Computed values

crystal  space group  case  theory  electronic DOS in a window of about ±0.4 eV centered on the Fermi energy [states/eV per atom]
Ta₂Se  P4/nmm  Re atom occupying a Ta lattice site (14-fold site), 1/16 substitution  LAK  0.568